First-principles data

[DFT-PBEsol] CrVO4-type indium(III) phosphate: cell volume V (24 atoms) = 305.0 Å³
[DFT-r2SCAN] In2MgSeSTe2 (P1): unit cell volume (7 atoms) = 222.4 Å³